Computed values

Within DFT (LDA), LiCoBr4 (I-4) is found to have a net magnetic moment μ of 0.0 Bohr magnetons per atom.
Within DFT (r2SCAN), Sc2CoGe2 (P4/mbm) is found to have a net magnetic moment μ of 0.2 Bohr magnetons per atom.
Within DFT (r2SCAN), FeNi4Rh (Amm2) is found to have a net magnetic moment μ of 1.1 Bohr magnetons per atom.
Within r2SCAN+rVV10, ZnB2Se4 (Pc) is found to have a net magnetic moment μ of 0.0 Bohr magnetons per atom.
Y2GaSi (Amm2) was studied in DFT (r2SCAN), where its net magnetic moment μ equals 0.0 Bohr magnetons per atom.
Cs2KTlW2S8 (Pmc21) was studied in HSE06+D3, where its net magnetic moment μ equals 0.0 Bohr magnetons per atom.
Within DFT (r2SCAN), Ba4TiRuO8 (Cmmm) (on the lattice of Sr4TiRuO8) is found to have a net magnetic moment μ of 0.1 Bohr magnetons per atom.
MgPuO4 (P21/c) was studied in r2SCAN+U, where its net magnetic moment μ equals 0.3 Bohr magnetons per atom.
Within r2SCAN+rVV10, PbTi3O7 (P21/m) is found to have a net magnetic moment μ of 0.0 Bohr magnetons per atom.
Within r2SCAN+U+rVV10, TiBr2Cl (Amm2) is found to have a net magnetic moment μ of 0.0 Bohr magnetons per atom.
Within DFT (r2SCAN), YbFe2P2 (I4/mmm) is found to have a net magnetic moment μ of 0.0 Bohr magnetons per atom.
NaSbN2 (Pna21) was studied in r2SCAN+rVV10, where its net magnetic moment μ equals 0.0 Bohr magnetons per atom.
Cd2NiO2(OH)2 (R-3m) was studied in hybrid DFT (HSE06), where its net magnetic moment μ equals 0.0 Bohr magnetons per atom.
Within DFT (r2SCAN), KBaPb2Hf2TiTaS12 (P-1) is found to have a net magnetic moment μ of 0.0 Bohr magnetons per atom.
Rb3MnH5 (I4/mcm) was studied in DFT (r2SCAN), where its net magnetic moment μ equals 0.0 Bohr magnetons per atom.
Within WC, VFeCoGa (F-43m) (+1.6% uniaxial deformation along [001], cell otherwise fixed) is found to have a net magnetic moment μ of 0.2 Bohr magnetons per atom.